Calculated properties

compound	symmetry	method	total spin moment [μB/formula unit]
Fe2O3	Imma	HSE06	2.5